Calculations on a random alloy of V1.5Ru0.5O5 in Pmmn with r²SCAN+rVV10 yield a mean magnitude of m$_s$(Ru) inside atomic spheres of 0.36 Bohr magnetons.